Computed values

Task: estimate the r2SCAN+rVV10 result for CsAmTe2 (R-3m).
Answer: site moments (Am) 6.23 μB and site moments (Te) -0.17 μB

Task: estimate the r²SCAN result for calcium metagermanate garnet.
Answer: net moment 0.00 μB per atom

Task: estimate the r2SCAN with HSE06 band edges result for Cr(i) in monoclinic hafnium dioxide (at the chemical potential limit most favorable to the defect).
Answer: formation energy with Fermi level in mid gap 1.60 eV

Task: estimate the HSE result for untwinned (type-A) CoSi2(111)/Si(111) heterointerface with Ga atoms occupying Si sites (1.95·10¹⁴ at./cm²) (remark: an idealized interface; the same calculation in r2SCAN failed its lab check).
Answer: shift of the electron barrier (doped less clean) 0.29 eV

Task: estimate the GGA-PBEsol result for magnesium telluride (F-43m) (+2% [001] uniaxial strain, lateral dimensions fixed).
Answer: lowest optical phonon at the zone centre (negative if imaginary) 230.4 cm⁻¹, mean electronic relative permittivity 5.583, long-wavelength refractive index (mean over directions) 2.363 and birefringence (extraordinary less ordinary index) 0.007

Task: estimate the r2SCAN+rVV10 result for Cs3KTl2Br6 (C2/m).
Answer: electrons per atom (filled shells, Tl 6p) 0.8, electrons per atom (filled shells, Br 4p) 5.6 and band centre from the valence band top (filled shells, Br 4p) -1.18 eV

Task: estimate the GW (G₀W₀@r2SCAN) result for yttrium pyrogermanate (C2/m).
Answer: theoretical band gap 6.48 eV

Task: estimate the HSE06 + SOC result for NaZn4As3 (R-3m).
Answer: undoped Seebeck coefficient (a, 600 K) -235 μV/K, undoped Seebeck coefficient (a, 900 K) -221 μV/K, undoped Seebeck coefficient (c, 600 K) -543 μV/K and undoped Seebeck coefficient (c, 900 K) -395 μV/K